Crystal	Symmetry	Functional	n(N 2p) per atom summed over filled states	Occupied N 2p band centre relative to the VBM [eV]
C8H14N2O9	P21	r2SCAN+rVV10	4.0	-6.21